Computed values

Calculations on In3Ga4AlP8 (#6) (+6.75% [100]/[010] shear strain) with GFN1-xTB (tight binding) yield an energy difference ΔE with respect to the unstrained lattice of 7.916 meV atom⁻¹ and a shear stress component of 1.608 GPa. Calculations on Na2LiRhH6 (#164) (under biaxial strain of -0.8% in the (0001) plane) with DFT (PBEsol) yield an energy difference ΔE with respect to the unstrained lattice of 0.317 meV atom⁻¹ and a mean in-plane normal stress in the tension-positive convention of -0.524 GPa. Calculations on KBa2BiO5 (Immm) (-2% biaxial strain in the (010) plane) with DFT (PBEsol) yield an energy difference ΔE with respect to the unstrained lattice of 8.150 meV atom⁻¹ and a mean in-plane normal stress in the tension-positive convention of -3.584 GPa. With r2SCAN meta-GGA, we obtain for InGaSb2 (P4/mmm) (+1% uniaxial strain along [110]) (remark: doubtful: the k-mesh, or the interpolation on it, may be too coarse) an energy difference ΔE with respect to the unstrained lattice of 0.937 meV atom⁻¹ and a uniaxial tensile stress (negative in compression) of 1.032 GPa. With DFT (PBEsol), we obtain for RbLiGeF6 (#149) (+3.6% [0001]/[1-100] shear strain) an energy difference ΔE with respect to the unstrained lattice of 0.886 meV atom⁻¹ and a shear stress component of 0.506 GPa. With DFT (PBEsol), we obtain for Cd3Hg2SeTe4 (R3m) (-2.4% biaxial strain in the (10-10) plane, other dimensions held) an energy difference ΔE with respect to the unstrained lattice of 12.14 meV atom⁻¹ and a mean in-plane normal stress in the tension-positive convention of -2.580 GPa. Calculations on SrCaO2 (#166) (under biaxial strain of -1.5% in the (11-20) plane) with r2SCAN meta-GGA yield an energy difference ΔE with respect to the unstrained lattice of 5.125 meV atom⁻¹ and a mean in-plane normal stress in the tension-positive convention of -3.369 GPa. With DFT (PBEsol), we obtain for CePt4In (#216) (under biaxial strain of -2% in the (001) plane) an energy difference ΔE with respect to the unstrained lattice of 11.91 meV atom⁻¹ and a mean in-plane normal stress in the tension-positive convention of -5.419 GPa. With DFT (PBEsol), we obtain for Mg14Si5O24 (Pbam) (+1% biaxial strain in the (001) plane) an energy difference ΔE with respect to the unstrained lattice of 1.966 meV atom⁻¹ and a mean in-plane normal stress in the tension-positive convention of 3.167 GPa. With rev-vdW-DF2, we obtain for Ga2IBr (C2/m) (-2.4% biaxial strain in the (001) plane) an energy difference ΔE with respect to the unstrained lattice of 6.154 meV atom⁻¹ and a mean in-plane normal stress in the tension-positive convention of -1.153 GPa. Calculations on CaSn2Bi2 (#166) (under biaxial strain of -2% in the (10-10) plane) with PET-OMAD-S (machine-learned potential) yield an energy difference ΔE with respect to the unstrained lattice of 4.522 meV atom⁻¹ and a mean in-plane normal stress in the tension-positive convention of -1.143 GPa. Calculations on Fe2Si (#164) (+1.5% [0001]/[11-20] shear strain) with HSE06 hybrid DFT (remark: doubtful) yield an energy difference ΔE with respect to the unstrained lattice of -2.419 meV atom⁻¹ and a shear stress component of -3.435 GPa. Calculations on GaAl2P3 (#44) (ε_[100] = +1%, uniaxial) with GFN1-xTB (tight binding) yield an energy difference ΔE with respect to the unstrained lattice of 0.653 meV atom⁻¹ and a uniaxial tensile stress (negative in compression) of 0.978 GPa. Calculations on TiMoSe2Te2 (P3m1) (+2.4% biaxial strain in the (0001) plane, other dimensions held) with rev-vdW-DF2 yield an energy difference ΔE with respect to the unstrained lattice of 10.60 meV atom⁻¹ and a mean in-plane normal stress in the tension-positive convention of 3.150 GPa. With MACE-MPA-0 (machine-learned potential), we obtain for WMoP2Sb2 (#8) (under biaxial strain of +1.2% in the (001) plane) an energy difference ΔE with respect to the unstrained lattice of 3.285 meV atom⁻¹ and a mean in-plane normal stress in the tension-positive convention of 2.450 GPa. Calculations on Hf2S (#194) (+2.25% [0001]/[11-20] shear strain) with SOGGA yield an energy difference ΔE with respect to the unstrained lattice of 3.198 meV atom⁻¹ and a shear stress component of 2.426 GPa. Calculations on Ba2Ir3O8 (#12) ((001) biaxial strain, ε_∥ = +2.4%, ε_⊥ = 0) with r2SCAN meta-GGA yield an energy difference ΔE with respect to the unstrained lattice of 12.81 meV atom⁻¹ and a mean in-plane normal stress in the tension-positive convention of 5.716 GPa. With EAM (force field), we obtain for Pd4Ag5 (#71) (under biaxial strain of +3% in the (100) plane) an energy difference ΔE with respect to the unstrained lattice of 16.21 meV atom⁻¹ and a mean in-plane normal stress in the tension-positive convention of 5.224 GPa. Calculations on AgCu2In5 (#8) (under biaxial strain of -0.8% in the (001) plane) with HSE06 hybrid DFT yield an energy difference ΔE with respect to the unstrained lattice of 0.888 meV atom⁻¹ and a mean in-plane normal stress in the tension-positive convention of -0.803 GPa. With MACE-MPA-0 (machine-learned potential), we obtain for GeSi10C (P3m1) (-3% biaxial strain in the (0001) plane, other dimensions held) an energy difference ΔE with respect to the unstrained lattice of 21.80 meV atom⁻¹ and a mean in-plane normal stress in the tension-positive convention of -6.441 GPa. Calculations on Ba4SSe3 (#65) (under biaxial strain of +1.2% in the (100) plane) with r²SCAN+SOC yield an energy difference ΔE with respect to the unstrained lattice of 2.406 meV atom⁻¹ and a mean in-plane normal stress in the tension-positive convention of 0.884 GPa. With MACE-MPA-0 (machine-learned potential), we obtain for Li3SbS3 (#148) ((0001) biaxial strain, ε_∥ = +2%, ε_⊥ = 0) an energy difference ΔE with respect to the unstrained lattice of 2.937 meV atom⁻¹ and a mean in-plane normal stress in the tension-positive convention of 1.059 GPa. With PET-OMat-S (machine-learned potential), we obtain for SnZrO3 (#38) ((010) biaxial strain, ε_∥ = +1%, ε_⊥ = 0) an energy difference ΔE with respect to the unstrained lattice of 2.213 meV atom⁻¹ and a mean in-plane normal stress in the tension-positive convention of 2.302 GPa.